Computed values

When C12H16Cl3Cu3N4 in P-1 is calculated with r²SCAN+rVV10, the electron density-of-states effective mass is 6.3 m_0, the Nc at 300 K is 4e+20 per cm³, the E_CB2 − E_CB1 is 0.00 eV, the hole density-of-states effective mass is 23 m_0, the valence band effective density of states Nv at 300 K is 2.8e+21 per cm³ and the energy separation between the two highest valence bands is 0.00 eV. When Ta6PtSn in Pm-3 is calculated with r2SCAN, the E_form is -0.21 eV atom⁻¹.